Experiment gives GaN (wurtzite, P63mc) a refractive index of 2.5. Within HSE06+BSE, rock-salt gallium nitride is found to have a refractive index at 589 nm with excitons of 2.817.

Si$_{0.77}$Y$_{0.23}$O$_x$N$_y$ glass (N/(N+O) = 0.17) was studied in r2SCAN+rVV10 (remark: a learned potential made the glass), where its Cahill-Pohl minimum thermal conductivity at 300 K equals 1.1 W/(m K), its Cahill-Pohl minimum thermal conductivity at high temperature equals 1.3 W/(m K), its longitudinal speed of sound equals 6.22 km/s and its transverse speed of sound equals 3.50 km/s.

Within DFT-HSE06, Zn$_2$In$_2$RhVO$_9$ (Cm) is found to have a magnetic moment of 0.00 μB per atom.

Within r2SCAN with HSE06 band edges, the CdHf–a-HfSiO$_4$ interface (remark: a learned potential made the glass; doubtful) is found to have a hole barrier of 4.985 eV.

ordered Cs$_{1.5}$Rb$_{0.5}$CrO$_4$ (P-3m1) was studied in DFT-r2SCAN, where its electron density of states mass equals 7.9 m_e, its effective density of conduction states at 300 K equals 5.6e+20 per cm³, its distance to the next conduction band equals 0.04 eV, its hole mass equals 10 m_e, its hole density of states mass equals 13 m_e and its effective density of valence states at 300 K equals 1.2e+21 per cm³.

Within DFT-r2SCAN, a (100)-oriented surface of eulytite (bismuth orthosilicate) is found to have a surface energy of 1.00 J/m².

Within DFT-r2SCAN, Cs4TlSbCl12 (I41/amd) is found to have a r2SCAN gap without the coupling of 1.21 eV.

A (310)-oriented surface of neodymium nickel antimonide (NdNiSb) (F-43m) (non-spin-polarized) was studied in DFT-r2SCAN, where its surface energy equals 1.24 J/m².

potassium yttrium manganese selenide (KYMnSe$_3$) (Cmcm) was studied in r2SCAN+rVV10, where its field gradient Vzz (K) equals -0.112 ×10²¹ V/m², its field gradient's asymmetry (K) equals 0.84, its quadrupole coupling size (K) equals 0.163 MHz, its highest NQR line (K) equals 0.091 MHz, its field gradient Vzz (Y) equals 4.03 ×10²¹ V/m² and its field gradient's asymmetry (Y) equals 0.32.

Within DFT-r2SCAN, rhodium selenide (Rh$_2$Se$_3$) (Pbcn) is found to have a volume of 18.3 Å³ per atom.

a cubic ZrO$_2$(111)/SrZn$_2$P$_2$(0001) stack was studied in r2SCAN+rVV10, where its work of separation equals 0.468 J/m², its shortest distance across equals 2.13 Å and its interface dipole equals -0.709 eV.

Within DFT-r2SCAN, NbRhP (Pnma) is found to have a resistivity times mean free path along worst axis of 18.4 ×10⁻¹⁶ Ω m².

ordered TiSe$_{1.5}$Te$_{0.5}$ (P-6m2) was studied in r2SCAN+D3(BJ), where its formation energy equals -1.04 eV per atom.

Within r2SCAN with HSE06 band edges, a Si monovacancy (VSi) in copper zinc silicon sulfide (Pmn2$_1$) (remark: further charges may be stable) is found to have a transition level above valence band (-2/-3) of 1.98 eV and a transition level below conduction band (-2/-3) of 0.69 eV.

magnesium nickel boride (MgNi$_3$B) (Pm-3m) was studied in DFT-PBEsol, where its volume equals 11.1 Å³ per atom.

Within r2SCAN + SOC, n-type carriers in cesium lutetium sulfide (CsLuS$_2$) (R-3m) is found to have a highest power factor over relaxation time (300 K) of 11 ×10¹⁰ W/(m K² s), a highest power factor over relaxation time (600 K) of 30 ×10¹⁰ W/(m K² s) and a highest power factor over relaxation time (900 K) of 55 ×10¹⁰ W/(m K² s).

Within DFT-r2SCAN, intermetallic Hf$_2$FePdBi$_2$ (I-42d) is found to have an energy above hull of 69 meV/atom, a cohesive energy of 4.64 eV/atom, a density of 12.42 g/cm³ and a formation energy with spin-orbit coupling of -0.247 eV/atom.

Within DFT-r2SCAN, Ca3Hf2N4 (P-3m1) is found to have a calculated band gap of 0.00 eV.

Sr2MgSO6 (P-1) was studied in the learned potential PET-MAD, at its own relaxed structure and not DFT's, where its volume in a learned potential, at its own relaxed structure equals 13.97 Å³ per atom, its formation energy in a learned potential, at its own relaxed structures equals -2.505 eV per atom and its energy above rivals in a learned potential, at its own relaxed structures equals 150 meV per atom.

Within DFT-r2SCAN, Y3Pt (Pnma) is found to have a density of 6.84 g/cm³, an energy above competing phases of -7 meV/atom, a cohesive energy of 5.27 eV/atom and a states at Fermi level of 0.97 per eV per atom.

C$_6$H$_5$O$_4$N$_3$ (P-1) was studied in r2SCAN+rVV10, where its bulk modulus equals 17 GPa.

Within r2SCAN+U, magnesium iron oxide (MgFeO$_3$) (R-3) is found to have a rms displacement along one axis at 0 K (Mg) of 0.050 Å, a rms displacement along one axis at 0 K (Fe) of 0.036 Å and a rms displacement along one axis at 0 K (O) of 0.054 Å.

Within DFT-HSE06, C$_{11}$H$_8$IN$_3$O$_2$ (P-1) is found to have a calculated least direct gap of 3.47 eV, a calculated band gap with spin-orbit coupling of 3.40 eV and a calculated least direct gap with spin-orbit coupling of 3.42 eV.

Within DFT-PBEsol, intermetallic ZrNbAg$_6$ (Amm2) is found to have a volume of 17.6 Å³ per atom.